Q: What does vdW-DF-cx give for RuGa2 [Fddd]?
A: The unit cell volume is 335.8 Å³, the number of atoms in the cell is 24 and the volume per atom is 13.99 Å³.